Au4InBiSb2 (space group I4/mmm, tetragonal) was studied in r2SCAN, where its cell volume equals 378.4 Å³ and its number of formula units Z equals 2. RhTeBr (space group C2/m, monoclinic) was studied in r2SCAN+D3(BJ), where its cell volume (12 atoms) equals 299.8 Å³. Within r2SCAN+D3(BJ), TeSe11 (space group C2) is found to have a cell volume (24 atoms) of 664.0 Å³. Within r2SCAN, Fr3NpF6 (space group C2/m) is found to have a cell volume (20 atoms) of 532.2 Å³ and a volume per atom of 26.61 Å³. Hf2CN (space group R-3m, rhombohedral) was studied in r2SCAN, where its cell volume (hexagonal axes) equals 289.7 Å³, its number of atoms in the cell equals 24 and its volume per atom equals 12.07 Å³. Within r2SCAN, Pd2AuGa (space group Fmmm, orthorhombic) is found to have a cell volume (Z = 8) of 491.2 Å³. Within r2SCAN+rVV10, Hf8ON2 (space group C2/m, monoclinic) is found to have a cell volume of 364.8 Å³ and a number of formula units Z of 2. Within HSEsol, CsI2 (space group C2/m, monoclinic) is found to have a cell volume of 643.0 Å³ and a number of formula units Z of 4. Within SevenNet-0+D3(BJ) (machine-learned potential), BaTiN2 (space group I-42d, tetragonal) is found to have a cell volume of 272.1 Å³, a number of formula units Z of 4 and a volume per atom of 17.01 Å³. Ti7V6N12 (space group R-3, rhombohedral) was studied in r2SCAN, where its cell volume (hexagonal axes, Z = 3) equals 709.5 Å³ and its volume per atom equals 9.460 Å³. Ca2VO4F (space group C2/c, monoclinic) was studied in r2SCAN, where its cell volume equals 924.8 Å³ and its number of formula units Z equals 8. Within MACE-MPA-0 (machine-learned potential), NiMn (space group R-3m, rhombohedral) is found to have a cell volume (hexagonal axes) of 68.50 Å³, a number of atoms in the cell of 6 and a volume per atom of 11.42 Å³. Within SCAN, rhodium vanadate (space group Pnc2, orthorhombic) is found to have a cell volume of 119.9 Å³ and a number of atoms in the cell of 12. Mg2CdHgSe4 (space group I-4) was studied in HISS+SOC, where its cell volume (16 atoms) equals 436.4 Å³ and its volume per atom equals 27.27 Å³. Ru7Rh (space group P-6m2, hexagonal) was studied in r2SCAN+SOC, where its cell volume equals 108.2 Å³, its number of formula units Z equals 1 and its volume per atom equals 13.53 Å³. Within PBEsol, Mg2PdAl (space group P6_3/mmc, hexagonal) is found to have a cell volume (8 atoms) of 142.4 Å³ and a volume per atom of 17.81 Å³. Within r2SCAN+rVV10, KTaN2 (space group Fd-3m, cubic) is found to have a cell volume (Z = 8) of 690.2 Å³. CSi7 (space group Amm2) was studied in GFN1-xTB (tight binding), where its cell volume equals 305.2 Å³ and its number of atoms in the cell equals 16. Within r2SCAN, SrMgAsH (space group P3m1, trigonal) is found to have a cell volume of 81.48 Å³ and a number of atoms in the cell of 4. Al2Cu3Ge (space group R-3m, rhombohedral) was studied in r2SCAN, where its cell volume (hexagonal axes) equals 246.7 Å³ and its number of atoms in the cell equals 18. InGaAl2P4 (space group R3m, rhombohedral) was studied in AM05, where its cell volume (hexagonal axes) equals 524.7 Å³ and its number of formula units Z equals 3. Within PBEsol, AgCu2Sn4 (space group R-3m) is found to have a cell volume (hexagonal axes, Z = 3) of 438.6 Å³. WMo3Se4Te4 (space group P-6m2, hexagonal) was studied in rev-vdW-DF2, where its cell volume equals 274.1 Å³, its number of formula units Z equals 1 and its volume per atom equals 22.84 Å³. Within r2SCAN, hexagonal InGaO3 is found to have a cell volume of 115.8 Å³ and a number of formula units Z of 2.